First-principles data

r²SCAN+rVV10 predicts that K<sub>2</sub>AuBi (space group Cmcm) has an isochoric heat capacity (50 K) of 63.2 J/(mol K), an isochoric heat capacity (100 K) of 87.2 J/(mol K), an isochoric heat capacity (200 K) of 96.4 J/(mol K), an isochoric heat capacity (298 K) of 98.0 J/(mol K), an isochoric heat capacity (600 K) of 99.2 J/(mol K) and an isochoric heat capacity (1000 K) of 99.6 J/(mol K).
r²SCAN gives AuRhO2 (space group P63/mmc) an isochoric heat capacity (50 K) of 17.6 J/(mol K), an isochoric heat capacity (100 K) of 34.4 J/(mol K), an isochoric heat capacity (200 K) of 59.6 J/(mol K), an isochoric heat capacity (298 K) of 75.6 J/(mol K), an isochoric heat capacity (600 K) of 92.4 J/(mol K) and an isochoric heat capacity (1000 K) of 96.8 J/(mol K).
r²SCAN gives Mg<sub>2</sub>CoCr<sub>3</sub>S<sub>8</sub> (space group R-3m) an isochoric heat capacity (50 K) of 36 J/(mol K), an isochoric heat capacity (100 K) of 134 J/(mol K), an isochoric heat capacity (200 K) of 259 J/(mol K), an isochoric heat capacity (298 K) of 304 J/(mol K), an isochoric heat capacity (600 K) of 337 J/(mol K) and an isochoric heat capacity (1000 K) of 344 J/(mol K).
r²SCAN predicts that YBiO<sub>4</sub> (space group C2/c) has an isochoric heat capacity (50 K) of 19.8 J/(mol K), an isochoric heat capacity (100 K) of 52.2 J/(mol K), an isochoric heat capacity (200 K) of 96.6 J/(mol K), an isochoric heat capacity (298 K) of 118.8 J/(mol K), an isochoric heat capacity (600 K) of 140.4 J/(mol K) and an isochoric heat capacity (1000 K) of 146.4 J/(mol K).